Task: estimate the r2SCAN result for MgZr$_{3}$PdPt$_{2}$In$_{2}$ (Amm2).
Answer: bulk modulus K 135 GPa

Task: estimate the r2SCAN+rVV10 result for Sr3GaSb3 (P21/c).
Answer: m$_{e}$* at 7° from c 0.46 m_0, electron effective mass along b 0.77 m_0 and m$_{e}$* (7° from a*) 0.82 m_0

Q: What does r2SCAN+rVV10 give for CsBiSnCl$_{6}$ (P312)?
A: The hole effective mass m$_{h}$* in the (001) plane is 16 m_0 and the hole mass parallel to the c-axis is 20 m_0.

Task: estimate the r2SCAN result for Zr$_{3}$NiAl$_{2}$N (Fd-3m).
Answer: electronic DOS at the Fermi energy 0.27 per eV per atom